Simulation summary

Nd$_2$Te$_3$ in Pnma
functional: r2SCAN+rVV10
root-mean-square displacement of Nd along one axis at 298 K: 0.094 Å
root-mean-square displacement of Te along one axis at 298 K: 0.095 Å

Pd$_4$Zr$_2$HfSb$_4$ in I-42m
functional: r2SCAN meta-GGA
root-mean-square displacement of Hf along one axis at 298 K: 0.071 Å
root-mean-square displacement of Zr along one axis at 298 K: 0.071 Å
root-mean-square displacement of Pd along one axis at 298 K: 0.078 Å
root-mean-square displacement of Sb along one axis at 298 K: 0.076 Å

MoHfSi in Pnma
functional: r2SCAN meta-GGA
root-mean-square displacement of Hf along one axis at 298 K: 0.057 Å
root-mean-square displacement of Mo along one axis at 298 K: 0.052 Å
root-mean-square displacement of Si along one axis at 298 K: 0.061 Å

Zn$_2$CuCa$_2$P$_3$ in P6$_3$/mmc
functional: r2SCAN meta-GGA
root-mean-square displacement of Ca along one axis at 298 K: 0.089 Å
root-mean-square displacement of Cu along one axis at 298 K: 0.088 Å
root-mean-square displacement of Zn along one axis at 298 K: 0.095 Å
root-mean-square displacement of P along one axis at 298 K: 0.080 Å

Ru$_3$W in P-6m2
functional: r2SCAN meta-GGA
root-mean-square displacement of W along one axis at 298 K: 0.060 Å
root-mean-square displacement of Ru along one axis at 298 K: 0.055 Å

FeBiSr$_2$O$_6$ in P2$_1$/c
functional: r2SCAN+U
root-mean-square displacement of Sr along one axis at 298 K: 0.086 Å
root-mean-square displacement of Bi along one axis at 298 K: 0.056 Å
root-mean-square displacement of Fe along one axis at 298 K: 0.065 Å
root-mean-square displacement of O along one axis at 298 K: 0.092 Å

CrNdGe$_3$ in P6$_3$/mmc
functional: r2SCAN meta-GGA
root-mean-square displacement of Nd along one axis at 298 K: 0.094 Å
root-mean-square displacement of Cr along one axis at 298 K: 0.080 Å
root-mean-square displacement of Ge along one axis at 298 K: 0.084 Å

orthorhombic MgGeN$_2$
functional: r2SCAN meta-GGA
root-mean-square displacement of Mg along one axis at 298 K: 0.070 Å
root-mean-square displacement of Ge along one axis at 298 K: 0.055 Å
root-mean-square displacement of N along one axis at 298 K: 0.066 Å

TiGeO$_4$ in P2$_1$/c
functional: r2SCAN meta-GGA
root-mean-square displacement of Ti along one axis at 298 K: 0.076 Å
root-mean-square displacement of Ge along one axis at 298 K: 0.057 Å
root-mean-square displacement of O along one axis at 298 K: 0.066 Å

Sc$_3$BO$_6$ in Cmc2$_1$
functional: r2SCAN meta-GGA
root-mean-square displacement of Sc along one axis at 298 K: 0.065 Å
root-mean-square displacement of B along one axis at 298 K: 0.065 Å
root-mean-square displacement of O along one axis at 298 K: 0.070 Å

GaMnYO$_5$ in Pbam
functional: r2SCAN+U
root-mean-square displacement of Y along one axis at 298 K: 0.060 Å
root-mean-square displacement of Mn along one axis at 298 K: 0.053 Å
root-mean-square displacement of Ga along one axis at 298 K: 0.058 Å
root-mean-square displacement of O along one axis at 298 K: 0.070 Å

monoclinic double perovskite NbYSr$_2$O$_6$
functional: r2SCAN meta-GGA
root-mean-square displacement of Sr along one axis at 298 K: 0.088 Å
root-mean-square displacement of Y along one axis at 298 K: 0.064 Å
root-mean-square displacement of Nb along one axis at 298 K: 0.058 Å
root-mean-square displacement of O along one axis at 298 K: 0.092 Å